Simulation summary

With r²SCAN, we obtain for Sn2Cu5Mn (space group P4/mmm) an energy above hull of 82 meV/atom, a cohesive energy of 3.60 eV/atom, a states at Fermi level of 0.27 per eV per atom, an unenhanced Sommerfeld coefficient of 5.12 mJ/(mol K²), a density of 8.75 g/cm³ and a formation energy with spin-orbit coupling of 0.050 eV/atom.